Computed values

## Sc$_3$O$_3$(AsO$_4$) [R3m, rhombohedral]
DFT (r2SCAN) results
ΔE$_f$: -3.04 eV atom⁻¹

## NbOCl$_3$·H$_2$O [P2$_1$/c, monoclinic]
DFT (r2SCAN) results
computed E$_{gap}$: 3.21 eV

## YAgS$_2$ [I4$_1$md, tetragonal]
DD-r²SCANH with spin-orbit coupling results
offset of the lowest direct gap above the band gap computed with DD-r²SCANH: 1.37 eV

## PtRhCu6 [P-6m2]
PW91 results
computed E$_{gap}$: 0.00 eV

## FeSe (iron selenide) [P4/nmm, tetragonal], +1.5% strain applied along the [110] axis
optB88-vdW results
remark: doubtful
density of states within about 0.2 eV of the Fermi energy: 0.787 states/eV per atom
Fermi-surface average of v$_F$: 2.313 10⁵ m/s
stress along the uniaxial loading direction (positive for tension): 2.131 GPa

## Li$_5$Ti$_3$O$_8$ [R-3m, rhombohedral]
r²SCAN+U results
ΔE$_f$: -2.84 eV atom⁻¹

## ScTa [P4/mmm]
DFT (PBE) results
lowest q = 0 optical phonon frequency ν$_{opt}$ (minus sign if imaginary): 42.33 cm-1

## ZnTiN$_2$ (zinc titanium nitride) [I-42d, tetragonal]
DFT (r2SCAN) results
total magnetic moment per atom: 0.00 μB per atom